r2SCAN+D3 run on beta-KBiSe2 finished: E_f = -0.9 eV atom⁻¹
DFT-PBEsol run on Mg2Au4Se3S5 in P1 finished: E_f = -0.4 eV atom⁻¹